Lu0.625Sc0.375VO4 (space group I41/amd), random solid solution / HSE06 / calculated band gap in the presence of spin-orbit coupling: 4.34 eV / calculated band gap bowing parameter: 0.09 eV
In2SnTe2 (space group C2/m) / r2SCAN+rVV10 / principal component of the electric field gradient at the tin site: -10.4 ×10²¹ V/m²
GeNb2O6 (space group R3m) / r2SCAN / number of electrons in occupied 4s states per Ge atom: 1.7 / centre of gravity of the occupied Ge 4s states with respect to the top of the valence band: -4.56 eV / number of electrons in occupied 4p states per Ge atom: 1.1 / centre of gravity of the occupied Ge 4p states with respect to the top of the valence band: -2.89 eV / number of electrons in occupied 4d states per Nb atom: 2.5 / centre of gravity of the occupied Nb 4d states with respect to the top of the valence band: -4.30 eV
Fr2Tl3Cl5 (space group C2/m) / r2SCAN+rVV10 / energy above hull (E_hull): 52 meV per atom / crystal density: 5.58 g/cm3 / formation enthalpy with spin-orbit coupling: -1.531 eV per atom
Ca2BN2H (space group Pnma), at 600 K / r2SCAN / lattice component of thermal conductivity (κl): 2.2 W/m-K / lattice contribution to thermal conductivity in the isotopically pure limit: 2.2 W/m-K / lattice thermal conductivity at a crystallite size of 100 nm: 2.0 W/m-K / lattice component of thermal diffusivity: 0.87 mm²/s / constant-volume volumetric heat capacity ρc_v: 2.54 MJ/(m³ K) / anharmonic linewidth/frequency (heat-capacity-weighted, %): 5.4
SnGe2 (space group P-3m1), -0.5% biaxial strain in the (0001) plane / HSE12 / calculated electronic band gap: 0.00 eV
Na2HfSi2O7 (space group P-1), Hf on Si's site, site 2i at 0.19 0.56 0.66 / r2SCAN with HSE06 band edges / unpaired-spin count for q = +1: 1 / unpaired-spin count for q = 0: 0.00 / unpaired-spin count for q = -1: 1 / unpaired-spin count for q = -2: 0.00
ZnGaON (0 1 0) (space group Pmc21) / r2SCAN / E_surf: 0.76 J m⁻²
orthorhombic beryllium silicon nitride, beryllium antisite on the silicon site / r2SCAN with HSE06 band edges / unpaired-spin count for q = -1: 1 / unpaired-spin count for q = -2: 0.00
Ta3Te4S2 (space group P3m1) / r2SCAN+rVV10 / magnitude of the Ta spin magnetic moment with spin-orbit coupling: 0.23 Bohr magnetons / total spin moment M_spin with spin–orbit coupling (SOC): 1.29 μB per formula unit
amorphous ZrO2, Zn on Zr's site, mean over sites / HSE06 (remark: this method missed its lab check; a learned potential made the glass) / vertical defect level above Ev, charge state -1 to -2: 3.21 eV / vertical (Franck–Condon) -1 → -2 transition level below the CBM: 2.05 eV / vertical defect level above Ev, charge state -2 to -1: 0.29 eV / vertical (Franck–Condon) -2 → -1 transition level below the CBM: 4.97 eV
CdIn2SiN4 (space group I-42m) / r2SCAN / magnetization M: 0.00 Bohr magnetons per atom
SrCo2O4 (space group P21/m) / r2SCAN+U / C11: 364 GPa / C12: 76.7 GPa / C13: 110 GPa / C22: 357 GPa / C23: 76.1 GPa / C33: 283 GPa
Hf4Mn (space group I4/m) / r2SCAN / formation energy per atom: 0.02 eV per atom
CrO (space group P42/mmc) / PBEsol+SOC (remark: not the ground state) / density of states within about 0.2 eV of the Fermi energy: 0.583 states/eV per atom / maximum spin magnetic moment on a single atom: 2.998 Bohr magnetons / max. abs. orbital moment on a single atom: 0.023 Bohr magnetons
Sc6Zr2O (space group C2/m) / r2SCAN / volume: 21.3 Å³/atom